DFT results

Compound, Space group, Case, Theory, Surface formation energy [J m⁻²]
Ni3Sn7 (3 1 0) surface, "Im-3m, cubic", spin-unpolarized, r2SCAN, 0.33